Computed values

formula & symmetry & system & method & result \\
\hline
SrY2O4 & Pnma & - & r²SCAN & √⟨u²⟩ per Cartesian component for Sr at 0 K 0.040 Å; √⟨u²⟩ per Cartesian component for Y at 0 K 0.034 Å; √⟨u²⟩ per Cartesian component for O at 0 K 0.058 Å \\
A15 Zr₃Au & #223 & - & PBEsol + spin-orbit coupling & electrical resistivity at 300 K 49.0 μΩ·cm \\
tetragonal LiBeP & #129 & under uniaxial strain of +1.5% in the [001] direction & LDA (VWN) & hole eff. mass (directional harmonic avg.) 0.355 m0 \\
Co3Mn5O16 & Cm & - & r2SCAN+U & average volume per atom 9.8 Å³/atom \\
orthorhombic AuGeS & #29 & - & HSE & bandgap calculated with spin–orbit coupling (SOC) 0.00 eV \\
triclinic MgMn₈Si₁₀O₃₀ & #1 & - & r2SCAN+U & spin splitting between the valence band edges 0.62 eV; fully spin-polarised energy range at the bottom of the conduction band 0.03 eV \\
Nb12Sn3Bi & Pmmm & - & r²SCAN & 4d orbital population per Nb atom (occupied states) 4.3; occupied Nb 4d band center relative to the Fermi level -1.73 eV; 5s orbital population per Sn atom (occupied states) 1.2; occupied Sn 5s band center relative to the Fermi level -8.27 eV; 5p orbital population per Sn atom (occupied states) 2.8; occupied Sn 5p band center relative to the Fermi level -3.11 eV \\
tetragonal Pt₆SnTe₂ & #107 & - & r²SCAN & wavelength of the dip in reflectivity 740 nm; reflectance at the local minimum of the reflection spectrum 52 % \\